Simulation summary

We ran PET-OMat-S (machine-learned potential) on TaZr3Ti2N6 (space group P-3m1) and found that its conventional cell volume is 132.8 Å³, its number of atoms in the cell is 12 and its volume per atom is 11.07 Å³.
When ordered Mg0.5Zn0.5Se (space group I-42d) is calculated with r2SCAN+rVV10, the conventional cell volume is 387.4 Å³ and the number of atoms in the cell is 16.
When Mn4N (space group Pm-3m) is calculated with SevenNet-l3i5 (machine-learned potential), the conventional cell volume is 52.46 Å³ and the number of atoms in the cell is 5.
We ran r2SCAN+U on MgFeGe2O6 (space group C2/c) and found that its conventional cell volume is 448.0 Å³ and its number of atoms in the cell is 40.
When H3Cl3O2 (space group Cm) is calculated with r2SCAN+D4, the conventional cell volume (16 atoms) is 280.2 Å³ and the volume per atom is 17.51 Å³.
We ran MACE-MPA-0 (machine-learned potential) on TaCr2B4 (space group Immm) and found that its conventional cell volume (14 atoms) is 122.7 Å³.
When ZrPd2P2 (space group P-3m1) is calculated with DFT-r2SCAN, the conventional cell volume (5 atoms) is 82.80 Å³ and the volume per atom is 16.56 Å³.
When KGaSnSeS3 (space group P1) is calculated with DFT (LDA), the conventional cell volume is 185.2 Å³ and the number of formula units Z is 1.
We ran DFT-PBEsol on Hf2GaO (space group R3m) and found that its conventional cell volume (hexagonal axes, 12 atoms) is 180.7 Å³.
We ran MACE-MPA-0 (machine-learned potential) on Pd6MnNiS8 (space group P2/m) and found that its conventional cell volume (Z = 1) is 285.3 Å³.
When MgTa2O6 (space group Pbcn) is calculated with PBE0, the conventional cell volume (36 atoms) is 409.0 Å³.
When Nb7Co6 (space group R-3m) is calculated with PET-OMAD-S (machine-learned potential), the conventional cell volume (hexagonal axes, 39 atoms) is 540.0 Å³.
We ran SevenNet-l3i5 (machine-learned potential) on NbMo3 (space group Cmmm) and found that its conventional cell volume is 131.2 Å³ and its number of formula units Z is 2.
When ordered TiSi0.75Ge0.25S (space group I-42m) is calculated with DFT-PBEsol, the conventional cell volume (24 atoms) is 351.2 Å³.
When Ba16Ag15Sb15PH (space group Amm2) is calculated with HSEsol, the conventional cell volume is 2907 Å³ and the number of formula units Z is 2.
We ran DFT-PBEsol on In2GaSb3 (space group Imm2) and found that its conventional cell volume is 390.4 Å³ and its number of formula units Z is 2.